Simulation summary

MgAgZn [P-6m2] / AM05 / unit cell volume (Z = 1) 51.24 Å³
Li2Ga2O(BO3)2 [P21/m, no. 11] / HSE06 hybrid DFT / unit cell volume 313.6 Å³ / number of formula units Z 2
ScZr2N [Cmmm] / PET-MAD-S 1.6 (machine-learned potential) / unit cell volume (Z = 2) 147.3 Å³
ThPtSn [Pnma, no. 62] / r2SCAN meta-GGA / unit cell volume 281.2 Å³ / number of atoms in the cell 12
SrCaZnBiAs [Cmc21, no. 36] / HSE06 hybrid DFT / unit cell volume 573.0 Å³ / number of formula units Z 4
Li2TaNbO6 [Amm2] / DFT (PBE) / unit cell volume 287.4 Å³ / number of formula units Z 2
thortveitite-type Ca2As2O7 / r2SCAN meta-GGA / unit cell volume (Z = 2) 316.8 Å³
Ir2WO7 [P21/c, no. 14] / r²SCAN+rVV10 / unit cell volume 436.0 Å³ / number of formula units Z 4
In6GaAlN8 [Pm, no. 6] / PET-MAD-S 1.6 (machine-learned potential) / unit cell volume 229.9 Å³ / number of formula units Z 1
CuZnV2O6 [C2/m, no. 12] / r²SCAN+U / unit cell volume 207.2 Å³ / number of atoms in the cell 20
CoCu4Al7 [Cmm2, no. 35] / MACE-MPA-0 (machine-learned potential) / unit cell volume 340.8 Å³ / number of formula units Z 2
NaLiV2S4 [P-3m1, no. 164] / PET-OMAD-S (machine-learned potential) / unit cell volume 119.6 Å³ / number of formula units Z 1